DFT results

Crystal  Space group  Method  Bare plasma frequency ω$_{pl}$ [eV]  √⟨v_F²⟩ [×10⁵ m/s]  Resistivity–mean free path product (ρλ) [×10⁻¹⁶ Ω m²]  ω$_p$,min [eV]  ω$_p$,max [eV]  ρ × λ (best axis) [×10⁻¹⁶ Ω m²]
HfVTe$_4$  P2/m  r²SCAN+rVV10  2.15  3.89  50.9  1.01  2.70  32.9
TmAgPb  P$\bar{6}$2m  DFT-r2SCAN  1.49  4.09  94.3  1.24  1.89  61.6